r²SCAN predicts that tetragonal LaMg2GaSi [I4mm, #107] has a mean Bader basin volume (La) of 24.9 Å³, a mean Bader basin volume (Mg) of 7.3 Å³, a mean Bader basin volume (Ga) of 35.6 Å³ and a mean Bader basin volume (Si) of 35.9 Å³.
r²SCAN gives monoclinic NiIr5 [Cm, #8] a mean Bader basin volume (Ni) of 9.8 Å³ and a mean Bader basin volume (Ir) of 14.6 Å³.
r²SCAN gives Y3Al5 [Pnma] a mean Bader basin volume (Y) of 17.3 Å³ and a mean Bader basin volume (Al) of 24.9 Å³.
r²SCAN gives trigonal SrCa3N2I2 [P3m1, #156] a mean Bader basin volume (Sr) of 19.1 Å³, a mean Bader basin volume (Ca) of 13.9 Å³, a mean Bader basin volume (N) of 23.3 Å³ and a mean Bader basin volume (I) of 41.3 Å³.
r²SCAN+rVV10 predicts that orthorhombic KTmMnTe3 [Cmcm, #63] has a mean Bader basin volume (K) of 22.4 Å³, a mean Bader basin volume (Tm) of 16.4 Å³, a mean Bader basin volume (Mn) of 15.7 Å³ and a mean Bader basin volume (Te) of 46.2 Å³.
r²SCAN gives cubic AcInF6 [Fm-3m, #225] a mean Bader basin volume (In) of 11.2 Å³, a mean Bader basin volume (Ac) of 23.5 Å³ and a mean Bader basin volume (F) of 18.1 Å³.
r²SCAN predicts that monoclinic Rb3Tb2DyO6 [C2/m, #12] has a mean Bader basin volume (Rb) of 23.0 Å³, a mean Bader basin volume (Tb) of 14.4 Å³, a mean Bader basin volume (Dy) of 13.9 Å³ and a mean Bader basin volume (O) of 15.8 Å³.
r²SCAN gives tetragonal Ca2RhPt4Ge3 [P-4m2, #115] a mean Bader basin volume (Ca) of 13.0 Å³, a mean Bader basin volume (Rh) of 18.2 Å³, a mean Bader basin volume (Pt) of 22.7 Å³ and a mean Bader basin volume (Ge) of 15.9 Å³.
r²SCAN gives X2-Lu2SiO5 a mean Bader basin volume (Lu) of 12.1 Å³, a mean Bader basin volume (Si) of 2.8 Å³ and a mean Bader basin volume (O) of 15.1 Å³.
r²SCAN predicts that tetragonal NdNi2As2 [P4/nmm, #129] has a mean Bader basin volume (Nd) of 18.6 Å³, a mean Bader basin volume (Ni) of 13.1 Å³ and a mean Bader basin volume (As) of 18.9 Å³.
r²SCAN predicts that K3P6N11 [P4132] has a mean Bader basin volume (K) of 21.7 Å³, a mean Bader basin volume (P) of 3.4 Å³ and a mean Bader basin volume (N) of 17.6 Å³.
r²SCAN+rVV10 predicts that hexagonal Ba2NiAuAs2 [P-6m2, #187] has a mean Bader basin volume (Ba) of 26.5 Å³, a mean Bader basin volume (Ni) of 19.2 Å³, a mean Bader basin volume (Au) of 26.7 Å³ and a mean Bader basin volume (As) of 27.2 Å³.